CaAl2Se4 [Cccm]
functional: r2SCAN+rVV10
density: 3.90 g/cm³
energy above competing phases: 6 meV/atom
cohesive energy: 4.32 eV/atom

rhombohedral Li2ZrTeO6 [R3]
functional: r²SCAN
electron Frohlich coupling: 2.43
electron polaron binding: 193 meV
electron polaron mass: 1.3 m_e
hole Frohlich coupling: 5.55
mean longitudinal polar phonon: 77 meV

monoclinic CaY5 [Cm]
functional: r²SCAN
mean Bader charge (Ca): 1.06 e
mean Bader charge (Y): -0.17 e

rhombohedral CsCo2PuCl8 [R32]
functional: r2SCAN+U
energy above hull: 74 meV/atom
density: 3.62 g/cm³